Calculated properties

We ran PBEsol on TiSnSi (space group C2/c) and found that its magnetic moment per formula unit is 0.00 μB. We ran r2SCAN+rVV10 on KGeCl3 (space group P212121) and found that its magnetic moment per formula unit is 0.00 μB. We ran r2SCAN+rVV10 on sodium bismuth selenide (NaBi$_{3}$Se$_{4}$) (space group Pm-3m) and found that its magnetic moment per formula unit is 0.00 μB. When KNaPuCl6 (space group Cm) is calculated with PBEsol+SOC (remark: another spin order may be lower), the magnetic moment per formula unit is 3.66 μB. When NaHoF4 (space group P4/nbm) is calculated with r2SCAN+rVV10 (remark: 4f moments left out), the magnetic moment per formula unit is 0.00 μB. We ran PBEsol on zinc manganese oxide (Zn$_{3}$MnO$_{4}$) (space group Pm-3m) and found that its magnetic moment per formula unit is 0.00 μB. We ran r2SCAN+U on calcium lead copper fluoride (CaPbCu$_{2}$F$_{8}$) (space group P4/mcc) (remark: the magnetic order is undecided) and found that its magnetic moment per formula unit is 0.00 μB. We ran PBEsol on the Ta-Co-W compound TaCoW$_{2}$ (space group F-43m) (remark: not the ground state) and found that its magnetic moment per formula unit is 1.54 μB. When RbInTeSe (space group R3m) is calculated with r2SCAN+rVV10, the magnetic moment per formula unit is 0.00 μB. When CrFeIr2 (space group Pmmm) is calculated with PBEsol (remark: other calculations of this phase find no net moment), the magnetic moment per formula unit is 1.97 μB. We ran r2SCAN+rVV10 on the Sr-Ni compound Sr$_{4}$Ni (space group Cmcm) and found that its magnetic moment per formula unit is 0.00 μB. We ran revTPSS on the Y-Mg-Cu compound YMgCu$_{4}$ (space group F-43m) and found that its magnetic moment per formula unit is 0.00 μB. We ran r2SCAN+rVV10 on silver osmium bromide (Ag$_{3}$OsBr$_{8}$) (space group C222) and found that its magnetic moment per formula unit is 0.00 μB. When Gd$_{6}$Si$_{3}$B (space group Amm2) is calculated with r2SCAN, the magnetic moment per formula unit is 47.06 μB. When K6MgO4 (space group P63mc) is calculated with r2SCAN+rVV10, the magnetic moment per formula unit is 0.00 μB. When Ti2MnFeCo4 (space group R3m) is calculated with r2SCAN, the magnetic moment per formula unit is 10.60 μB.